compound  symmetry  theory  result
rhombohedral Li2Bi2TeSe3  #166  r2SCAN+rVV10  unit cell volume (hexagonal axes, 48 atoms) 1222 Å³
orthorhombic CuAl7  #47  MACE-MPA-0 (machine-learned potential)  unit cell volume 126.3 Å³; number of atoms in the cell 8; volume per atom 15.79 Å³